First-principles data

FePO$_4$ [I-4], start: r²SCAN by spin-polarised G0W0@r2SCAN (with PBEsol+U's spin-orbit coupling added) => E$_g$ (r²SCAN+G₀W₀+SOC) 5.08 eV, exchange splitting of the conduction band edge from G0W0 on top of r2SCAN including spin-orbit coupling 0.00 eV, E(lowest empty d) − E$_{CBM}$ (G₀W₀/r²SCAN + SOC) 0.00 eV
Fe(SO4)F [C2/c], start: r²SCAN by spin-polarised G0W0@r2SCAN (with PBEsol+U's spin-orbit coupling added) => E$_g$ (r²SCAN+G₀W₀+SOC) 4.21 eV, exchange splitting of the conduction band edge from G0W0 on top of r2SCAN including spin-orbit coupling 0.00 eV, E(lowest empty d) − E$_{CBM}$ (G₀W₀/r²SCAN + SOC) 0.00 eV